DFT-r2SCAN run on Os–CdZnTe₂(110) interface finished: interfacial energy σ = 2.32 J m⁻²
DFT-r2SCAN run on NbAl₃–AlAs(001) interface finished: interfacial energy σ = 1.25 J m⁻²
DFT-r2SCAN run on Rh₂Si–Ge(001) interface finished: interfacial energy σ = 0.73 J m⁻²
DFT-r2SCAN run on YGe on Ge(110) finished: interfacial energy σ = 0.744 J m⁻²
DFT-r2SCAN run on Ag–InAs(110) interface finished: interfacial energy σ = 0.70 J m⁻²
DFT-r2SCAN run on Hf2Ni on Si(001) finished: interfacial energy σ = -0.22 J m⁻²
DFT-r2SCAN run on WSi₂–Si(111) interface, with interfacial C finished: interfacial energy σ = 1.72 J m⁻²
DFT-r2SCAN run on BeAu–Si(001) interface finished: interfacial energy σ = 0.81 J m⁻²
DFT-r2SCAN run on Ta₂B–GaN(0001) interface finished: interfacial energy σ = 0.93 J m⁻²
DFT-r2SCAN run on LaPb₃–GaP(110) interface finished: interfacial energy σ = 0.26 J m⁻²
DFT-r2SCAN run on YAg on GaN(000-1) finished: interfacial energy σ = 0.22 J m⁻²
DFT-r2SCAN run on Ti on AlAs(001) finished: interfacial energy σ = -0.239 J m⁻²
DFT-r2SCAN run on Zr₂Ag–Ge(001) interface finished: interfacial energy σ = -0.93 J m⁻²
DFT-r2SCAN run on Hf on diamond(111) finished: interfacial energy σ = 1.69 J m⁻²
DFT-r2SCAN run on YSb–AlGaN₂(0001) interface finished: interfacial energy σ = 0.83 J m⁻²
DFT-r2SCAN run on LaZn₄–ZnO(10-10) interface finished: interfacial energy σ = -0.79 J m⁻²
DFT-r2SCAN run on Pt₂Si–GaP(110) interface finished: interfacial energy σ = 0.82 J m⁻²
DFT-r2SCAN run on TaMoN on β-Ga2O3(100) finished: interfacial energy σ = -1.94 J m⁻²
DFT-r2SCAN run on Zn–c-BN(110) interface finished: interfacial energy σ = 3.35 J m⁻²
DFT-r2SCAN run on Lu₅Si₃–SiGe(001) interface finished: interfacial energy σ = 0.616 J m⁻²
DFT-r2SCAN run on Ti₂Ga₃–Ga₂AsSb(110) interface finished: interfacial energy σ = 0.84 J m⁻²
DFT-r2SCAN run on TiRe–c-BN(001) interface finished: interfacial energy σ = 3.32 J m⁻²
DFT-r2SCAN run on Mo3Si on Si(001), with segregated B finished: interfacial energy σ = 1.38 J m⁻²
DFT-r2SCAN run on TaRh₃–GaN(10-10) interface finished: interfacial energy σ = 2.21 J m⁻²